First-principles data

1. cubic MnO4V2: optB88-vdW unit cell volume (56 atoms) 604.2 Å³
2. ZnIn2Te4 in I-4: DFT (PBE) unit cell volume (14 atoms) 492.5 Å³, volume per atom 35.18 Å³
3. rhombohedral F7IrRb in R3: DFT (r2SCAN) unit cell volume (hexagonal axes) 447.1 Å³, number of formula units Z 3
4. tetragonal Ag4Sc in I4/m: SevenNet-0 (machine-learned potential) unit cell volume (10 atoms) 185.1 Å³